First-principles data

1. Na5Nd4Si4O16F (I-4), O vacancy, site 8g at 0.05 0.18 0.22: r²SCAN with HSE06 band edges (remark: further charges may be stable) emission linewidth at 300 K for hole capture by the 0 charge state 0.76 eV
2. Hf2N2S (Immm, no. 71), silicon replacing nitrogen (SiN): r²SCAN with HSE06 band edges (remark: further charges may be stable) luminescence band width at 300 K for capture of an electron by the defect with charge 0 0.42 eV
3. monoclinic BiBa2SbO6, cobalt replacing antimony (CoSb): r²SCAN with HSE06 band edges (remark: further charges may be stable) luminescence band width at 300 K for capture of an electron by the defect with charge -1 0.43 eV
4. Sr2NdTaO6 (P21/c), Mg on Nd's site: r²SCAN with HSE06 band edges luminescence band width at 300 K for capture of an electron by the defect with charge 0 0.69 eV
5. MgSnO3 (magnesium tin oxide) (R3c, no. 161), nitrogen replacing oxygen (NO): r²SCAN with HSE06 band edges emission linewidth at 300 K for hole capture by the -1 charge state 0.64 eV
6. wittichenite (Cu3BiS3), copper self-interstitial (Cu(i)): r²SCAN with HSE06 band edges emission linewidth at 300 K for hole capture by the 0 charge state 0.29 eV
7. Mg3MoN4 (magnesium molybdenum nitride) (Pmn2_1, no. 31), nitrogen vacancy (VN), site 4b at 0.23 0.68 0.6: r²SCAN with HSE06 band edges (remark: further charges may be stable) emission linewidth at 300 K for hole capture by the 0 charge state 0.54 eV
8. SmSeO3Cl (Pnma, no. 62), cerium replacing samarium (CeSm): r²SCAN with HSE06 band edges luminescence band width at 300 K for capture of an electron by the defect with charge +1 0.64 eV
9. LaV2O9I (Pbcm, no. 57), lanthanum self-interstitial (La(i)): r²SCAN with HSE06 band edges (remark: further charges may be stable) emission linewidth at 300 K for hole capture by the +2 charge state 0.50 eV
10. Sr3CaHf4O12 (strontium calcium hafnium oxide) (Pm, no. 6), antisite hafnium on the calcium sublattice (HfCa): r²SCAN with HSE06 band edges emission linewidth at 300 K for hole capture by the +1 charge state 0.69 eV
11. Ca2TiO4 (calcium titanium oxide) (Pnma, no. 62), samarium replacing calcium (SmCa), site 4c at 0.22 0.25 0.49: r²SCAN with HSE06 band edges (remark: further charges may be stable) emission linewidth at 300 K for hole capture by the 0 charge state 0.74 eV
12. SrSi7N10 (Pc, no. 7), nitrogen vacancy (VN), site 2a at 0.63 0.13 0.3: r²SCAN with HSE06 band edges (remark: further charges may be stable) emission linewidth at 300 K for hole capture by the 0 charge state 0.70 eV
13. Sr3TeS2 (Immm, no. 71), strontium vacancy (VSr), site 4i at 0 0 0.32: r²SCAN+rVV10 with HSE06 band edges (remark: further charges may be stable) luminescence band width at 300 K for capture of an electron by the defect with charge -1 0.42 eV
14. TiSn9O20 (C2/m), interstitial O: r²SCAN with HSE06 band edges luminescence band width at 300 K for capture of an electron by the defect with charge +1 0.65 eV
15. monoclinic wolframite NbScO4, oxygen vacancy (VO), site 4g at 0.28 0.39 0.06: r²SCAN with HSE06 band edges (remark: further charges may be stable) emission linewidth at 300 K for hole capture by the +1 charge state 0.66 eV
16. Ga4SnS7 (gallium tin sulfide) (Pc, no. 7), antisite gallium on the tin sublattice (GaSn): r²SCAN with HSE06 band edges (remark: further charges may be stable) luminescence band width at 300 K for capture of an electron by the defect with charge 0 0.59 eV
17. β-KBH4, calcium replacing potassium (CaK): r²SCAN with HSE06 band edges (remark: further charges may be stable) emission linewidth at 300 K for hole capture by the 0 charge state 0.58 eV
18. HfO2 (hafnium oxide) (Pca2_1, no. 29), rhodium replacing hafnium (RhHf): HSE06 emission linewidth at 300 K for hole capture by the -2 charge state 0.73 eV
19. SrCa5O6 (strontium calcium oxide) (C2/m, no. 12), calcium vacancy (VCa), site 4g at 0 0.33 0: r²SCAN with HSE06 band edges luminescence band width at 300 K for capture of an electron by the defect with charge -1 0.56 eV
20. Ge4Se3S (P-1), S vacancy: r²SCAN+rVV10 with HSE06 band edges emission linewidth at 300 K for hole capture by the -1 charge state 0.33 eV
21. 2H-WS2, nickel replacing tungsten (NiW): r²SCAN+rVV10 with HSE06 band edges luminescence band width at 300 K for capture of an electron by the defect with charge 0 0.15 eV
22. hexagonal Ga2S3 (P61), O on S's site, site 6a at 0.01 0.67 0.71: r²SCAN with HSE06 band edges luminescence band width at 300 K for capture of an electron by the defect with charge +1 0.40 eV
23. double perovskite MoZnBa2O6, nitrogen replacing oxygen (NO): r²SCAN with HSE06 band edges luminescence band width at 300 K for capture of an electron by the defect with charge 0 0.71 eV
24. MoCdTeO6 (P-42_1m, no. 113), oxygen vacancy (VO), site 4e at 0.18 0.68 0.43: r²SCAN+rVV10 with HSE06 band edges emission linewidth at 300 K for hole capture by the +1 charge state 0.72 eV
25. Sc2TeO6 (P42/mnm), Sc vacancy: r²SCAN with HSE06 band edges (remark: further charges may be stable) luminescence band width at 300 K for capture of an electron by the defect with charge -2 0.71 eV
26. Ca4SiN4 (P2_1/c, no. 14), aluminum replacing silicon (AlSi): r²SCAN with HSE06 band edges (remark: further charges may be stable) luminescence band width at 300 K for capture of an electron by the defect with charge 0 0.50 eV
27. HfZr3O8 (I-42m), Cr on Hf's site: HSE06 luminescence band width at 300 K for capture of an electron by the defect with charge 0 0.91 eV
28. YIn3S6 (yttrium indium sulfide) (P2_1/m, no. 11), antisite indium on the sulfur sublattice (InS), site 2e at 0.1 0.25 0.45: r²SCAN with HSE06 band edges (remark: further charges may be stable; From another starting structure this defect rearranged the whole cell, so a lower form exists, its energies are upper limits, and its levels may be wrong) emission linewidth at 300 K for hole capture by the +2 charge state 0.38 eV
29. AlCdSbTe (R3m, no. 160), silicon replacing aluminum (SiAl): r²SCAN+rVV10 with HSE06 band edges emission linewidth at 300 K for hole capture by the 0 charge state 0.22 eV
30. ZnBeSi2P4 (I-4, no. 82), beryllium vacancy (VBe): r²SCAN with HSE06 band edges (remark: further charges may be stable) luminescence band width at 300 K for capture of an electron by the defect with charge +2 0.26 eV
31. MgZnO2 (magnesium zinc oxide) (Pmc2_1, no. 26), iron replacing magnesium (FeMg): HSE06 emission linewidth at 300 K for hole capture by the 0 charge state 0.68 eV
32. bridgmanite (MgSiO3) (Pnma), Li on Mg's site: r²SCAN with HSE06 band edges (remark: further charges may be stable) luminescence band width at 300 K for capture of an electron by the defect with charge 0 0.86 eV